At the r²SCAN+rVV10 with HSE06 band edges level, the CrSBr(001) (Pmmn)/MoSe₂(0001) (P6₃/mmc) interface shows a valence offset (film less substrate) of -1.31 eV and a conduction offset (film less substrate) of -0.978 eV.
At the r²SCAN level, K₂Pb₂Ti₂O₇ (P3̄) shows a field gradient Vzz (K) of 0.37 ×10²¹ V/m², a field gradient's asymmetry (K) of 0.00, a quadrupole coupling size (K) of 0.544 MHz, a highest NQR line (K) of 0.272 MHz, a field gradient Vzz (Pb) of -38.7 ×10²¹ V/m² and a field gradient's asymmetry (Pb) of 0.00.
At the r²SCAN+rVV10 level, Pr₃CBr₅ (P1̄) shows a bulk modulus of 24 GPa.
At the PET-MAD-S 1.6 (machine-learned potential) level, K substituting for Sr in SrAgSi (P63/mmc) (1 in 8) shows a substitution energy of 1.89 eV.
At the r²SCAN+rVV10 level, AgMnTe₄ (C2/m) shows a resistivity times mean free path along worst axis of 42.4 ×10⁻¹⁶ Ω m² and a spin polarisation of current of 42 %.
According to HSEsol+SOC, the (112̄0) facet of Rb₂LiIrH₆ (P3̄m1) (8.9 Å film) (remark: doubtful: it includes the strain energy of another functional's geometry) has a surface energy of 0.35 J/m².
At the r²SCAN level, hexagonal diamond Si (P63/mmc) (+1.5% biaxial strain in the (0001) plane) shows a strain normal to the (0001) plane of -0.434 %.
At the r²SCAN+rVV10 shifted to the HSE06 gap level, CsAuPuSe₃ (Cmcm) shows a calculated onset above band gap of 0.40 eV, an onset of direct absorption at 10 per μm of 1.40 eV and an efficiency of an ideal solar cell 0.5 μm thick by direct absorption of 13.2 %.
According to r²SCAN+rVV10, BaSn₂S₃ (Pm) has a distance to the next valence band of 0.37 eV.
According to r²SCAN, ordered Mg₀.₂₅Zn₀.₇₅Se (I4̄2m) (remark: signs depend on the cell's orientation) has a piezoelectric strain coefficient (d14) of -1.9 pC/N and a piezoelectric strain coefficient (d36) of -1.8 pC/N.
According to HSE06, NiGeO₃ (R3̄) has an electronic permittivity of 4.06, a refractive index of 2.02, a birefringence of 0.003, a reflectance below the gap of 0.113 and an electronic polarisability of 5.81 Å³ per formula unit.
At the r²SCAN level, the 119Sn Mössbauer effect in TaNb₄Sn (C2/m) shows an isomer shift against CaSnO3 or SnO2 (Sn) of 1.48 mm/s, a quadrupole splitting (Sn) of 0.52 mm/s, a field gradient Vzz (Sn) of -6.25 ×10²¹ V/m² and a field gradient's asymmetry (Sn) of 0.06.